Simulation summary

DFT (PBEsol) gives Cd₄SSe₂Te (P4̄m2) a lowest optical phonon at the zone centre (negative if imaginary) of 31.30 cm⁻¹, a mean lattice thermal conductivity at 300 K of 4.126 W/(m K), a lattice thermal conductivity across the c axis at 300 K of 4.449 W/(m K), a lattice thermal conductivity along the c axis at 300 K of 3.478 W/(m K) and a mean lattice thermal conductivity at 300 K with a single isotope of each element of 4.182 W/(m K).
r2SCAN+rVV10 predicts that C14H17NO3S (P21) has a hole mass (along a) of 9.1 m_e and a hole mass (along b) of 20 m_e.
r2SCAN meta-GGA gives Co₂AgAl₄ (112̄0) (R3̄m) (5.6-Å-thick slab) a density of states within about 0.2 eV of the Fermi level of 0.526 states/eV per atom, a spin polarisation near the Fermi level of -38.69 % and a largest spin moment on one atom of 1.528 μB.
r2SCAN meta-GGA predicts that CaCuScS₃ (Pnma) has an energy above hull of 54 meV/atom, a cohesive energy of 4.91 eV/atom and a density of 3.52 g/cm³.
HSE06 hybrid DFT gives KSr₂PuCl₈ (P2/m) a computed band gap of 3.68 eV.
r2SCAN meta-GGA predicts that a neutral vacant Ge site (site 2 of 2) in LuGe₂TaO₈ (I4̄) (calculated in a cell of 24 atoms) has a net spin moment of the cell of 4 μB and a largest spin moment on one atom of 0.765 μB.
r2SCAN meta-GGA gives La2AlCr2N5 (P-1) a largest atomic moment of 2.29 μB and a magnetisation of 0.00 T.
rev-vdW-DF2 predicts that Sn₂HfSSe₅ (P3m1) has a volume of 25.8 Å³ per atom.
DFT (PBEsol) predicts that Zn₂C (Fm3̄m) has a density of 6.993 g/cm³, a mean distance to the nearest neighbour of 2.225 Å, a lattice constant a of 5.138 Å and a mean distance from Zn to its 4 nearest neighbours of 2.225 Å.
r2SCAN+SOC predicts that an Al-for-Mg substitution in BaMgSiS₄ (P2₁/m) (1/4 substitution) has a net spin moment of the cell of 0.998 μB, a largest spin moment on one atom of 0.234 μB and a largest orbital moment on one atom, in size of 0.000 μB.
r2SCAN meta-GGA predicts that the (100) surface of Sr2NiO4 (Fd-3m) (ending in half a plane of Sr over 2 O) has a tensile surface stress averaged over directions of 0.4 N/m.
r2SCAN meta-GGA gives CsNaCaI₄ (Pnma) an energy above competing phases of 23 meV/atom.